Fe3VSb2(PO4)6 (P1) was studied in r2SCAN+U, where its number of 3d electrons per iron atom in filled states equals 5.6, its DOS-weighted average of E − E_VBM over occupied Fe 3d states equals -7.21 eV, its number of 3d electrons per vanadium atom in filled states equals 3.0, its DOS-weighted average of E − E_VBM over occupied V 3d states equals -2.18 eV, its number of 5s electrons per antimony atom in filled states equals 1.7 and its DOS-weighted average of E − E_VBM over occupied Sb 5s states equals -7.51 eV.
Within r²SCAN, NaSc(SeO3)2 (#62) is found to have a number of 3d electrons per scandium atom in filled states of 1.2, a DOS-weighted average of E − E_VBM over occupied Sc 3d states of -3.35 eV, a number of 4p electrons per selenium atom in filled states of 2.1, a DOS-weighted average of E − E_VBM over occupied Se 4p states of -4.94 eV, a number of 2p electrons per oxygen atom in filled states of 4.9 and a DOS-weighted average of E − E_VBM over occupied O 2p states of -2.71 eV.
Ag15AuIn4 (#123) was studied in r²SCAN, where its number of 5p electrons per indium atom in filled states equals 2.6 and its occupied In 5p band center relative to the Fermi level equals -3.36 eV.
Li5TcO5 (C2/m) was studied in r²SCAN, where its number of 4d electrons per technetium atom in filled states equals 4.6, its DOS-weighted average of E − E_VBM over occupied Tc 4d states equals -4.57 eV, its number of 2p electrons per oxygen atom in filled states equals 5.2 and its DOS-weighted average of E − E_VBM over occupied O 2p states equals -3.62 eV.
BaInGe2 (Pnma) was studied in r²SCAN, where its number of 5p electrons per barium atom in filled states equals 6.0, its occupied Ba 5p band center relative to the Fermi level equals -13.73 eV, its number of 5s electrons per indium atom in filled states equals 1.3, its occupied In 5s band center relative to the Fermi level equals -4.78 eV, its number of 5p electrons per indium atom in filled states equals 1.8 and its occupied In 5p band center relative to the Fermi level equals -3.31 eV.
Within r²SCAN, MgRhZn (#74) is found to have a number of 4d electrons per rhodium atom in filled states of 8.9, an occupied Rh 4d band center relative to the Fermi level of -2.06 eV, a number of 3d electrons per zinc atom in filled states of 10 and an occupied Zn 3d band center relative to the Fermi level of -7.30 eV.
Within r²SCAN, SmPdGa (#62) is found to have a number of 4p electrons per gallium atom in filled states of 2.2 and an occupied Ga 4p band center relative to the Fermi level of -2.38 eV.
Within r²SCAN, ScMgPd (I4mm) is found to have a number of 3d electrons per scandium atom in filled states of 1.9, an occupied Sc 3d band center relative to the Fermi level of -1.96 eV, a number of 4d electrons per palladium atom in filled states of 9.4 and an occupied Pd 4d band center relative to the Fermi level of -3.59 eV.
BaCaIn2Cl6 (#146) was studied in r2SCAN+rVV10, where its number of 5p electrons per barium atom in filled states equals 6.0, its DOS-weighted average of E − E_VBM over occupied Ba 5p states equals -11.90 eV, its number of 5s electrons per indium atom in filled states equals 1.9, its DOS-weighted average of E − E_VBM over occupied In 5s states equals -2.01 eV, its number of 5p electrons per indium atom in filled states equals 0.8 and its number of 3p electrons per chlorine atom in filled states equals 5.7.
Within r²SCAN, antiperovskite Mn3InN is found to have a number of 3d electrons per manganese atom in filled states of 5.5, an occupied Mn 3d band center relative to the Fermi level of -3.21 eV, a number of 5s electrons per indium atom in filled states of 1.4, an occupied In 5s band center relative to the Fermi level of -6.62 eV, a number of 5p electrons per indium atom in filled states of 2.8 and an occupied In 5p band center relative to the Fermi level of -3.25 eV.
Within r2SCAN+rVV10, C14H13IN2O5 (#9) is found to have a number of 2p electrons per nitrogen atom in filled states of 3.1, a DOS-weighted average of E − E_VBM over occupied N 2p states of -5.07 eV, a number of 5p electrons per iodine atom in filled states of 4.8 and a DOS-weighted average of E − E_VBM over occupied I 5p states of -1.75 eV.
Within r2SCAN+rVV10, C16H19BrN2O2 (#4) is found to have a number of 2p electrons per nitrogen atom in filled states of 3.2, a DOS-weighted average of E − E_VBM over occupied N 2p states of -6.23 eV, a number of 4p electrons per bromine atom in filled states of 5.0 and a DOS-weighted average of E − E_VBM over occupied Br 4p states of -2.95 eV.
Ag2AsPSe4 (P1) was studied in r2SCAN+rVV10, where its number of 4p electrons per selenium atom in filled states equals 4.4 and its DOS-weighted average of E − E_VBM over occupied Se 4p states equals -2.94 eV.
Sr2InTeS5 (#36) was studied in r2SCAN+rVV10, where its number of 3p electrons per sulfur atom in filled states equals 4.9 and its occupied S 3p band center relative to the Fermi level equals -3.26 eV.
Hf2CoIr (#123) was studied in r²SCAN, where its number of 5d electrons per hafnium atom in filled states equals 3.1, its occupied Hf 5d band center relative to the Fermi level equals -3.09 eV, its number of 3d electrons per cobalt atom in filled states equals 7.7, its occupied Co 3d band center relative to the Fermi level equals -2.64 eV, its number of 5d electrons per iridium atom in filled states equals 7.9 and its occupied Ir 5d band center relative to the Fermi level equals -3.75 eV.
Within r2SCAN+U, CrSbF4 (#31) is found to have a number of 3d electrons per chromium atom in filled states of 4.2, a DOS-weighted average of E − E_VBM over occupied Cr 3d states of -2.80 eV, a number of 5s electrons per antimony atom in filled states of 1.8, a DOS-weighted average of E − E_VBM over occupied Sb 5s states of -8.00 eV, a number of 5p electrons per antimony atom in filled states of 1.9 and a DOS-weighted average of E − E_VBM over occupied Sb 5p states of -3.12 eV.